Simulation summary

According to PBEsol, YSc3Sb3Te (Amm2) has a volume of the unit cell of 408.4 Å³ and a number of atoms in the cell of 16.
According to PBEsol, CsRbPdS$_2$ (Imm2) has a cell volume (10 atoms) of 268.9 Å³ and a volume per atom of 26.89 Å³.